Calculated properties

Calculations on CaLaH5 (R3m) with r2SCAN yield a highest vibration at Γ, without the longitudinal shift of 1153 cm⁻¹, a frequency of the strongest infrared line of 575 cm⁻¹, a share of the strongest infrared line in the strength of all of 52 %, a strength of the strongest infrared line of 10065 km/mol per formula unit and a strength per volume of all the infrared lines of 226.48 km/mol per Å³.